Simulation summary

monoclinic Pd2ZnSi2 [#12] was studied in r2SCAN+D3(BJ)-ATM, where its conventional cell volume (10 atoms) equals 158.2 Å³ and its volume per atom equals 15.82 Å³.
tetragonal LiIn4Al3As6Te2 [#81] was studied in r2SCAN+rVV10, where its unit cell volume equals 858.6 Å³ and its number of atoms in the cell equals 32.
Within r2SCAN+rVV10, tetragonal Na3Ga3SiSe8 [#125] is found to have a cell volume V of 725.7 Å³ and a number of formula units Z of 2.
rhombohedral K3AgU3S8 [#166] was studied in r2SCAN+rVV10, where its volume of the conventional unit cell (hexagonal axes) equals 1212 Å³ and its number of formula units Z equals 3.
Within DFT (PBEsol), tetragonal Mg2ZrPb [#123] is found to have a cell volume of 86.38 Å³ and a number of formula units Z of 1.
Within r2SCAN+SOC, tetragonal Ti3Pt2Ga [#123] is found to have a conventional cell volume (6 atoms) of 91.84 Å³.
Within DFT (PBEsol), monoclinic MgZn2Hg3S5Se [#8] is found to have a cell volume V (24 atoms) of 556.8 Å³.
trigonal In3Al3SbP2As3 [#157] was studied in r2SCAN meta-GGA, where its cell volume V (Z = 1) equals 307.6 Å³ and its volume per atom equals 25.64 Å³.
cubic Cu4Br3Cl [#221] was studied in GFN1-xTB (tight binding), where its cell volume equals 152.7 Å³ and its number of formula units Z equals 1.
Within SevenNet-l3i5 (machine-learned potential), cubic SnGe [#216] is found to have a cell volume V of 231.4 Å³ and a number of atoms in the cell of 8.
YScRh2Te2 [I-42d] was studied in r2SCAN+rVV10, where its cell volume equals 517.0 Å³, its number of formula units Z equals 4 and its volume per atom equals 21.54 Å³.
Within r2SCAN meta-GGA, tetragonal LaAl4 [#139] is found to have a unit cell volume of 212.1 Å³ and a number of formula units Z of 2.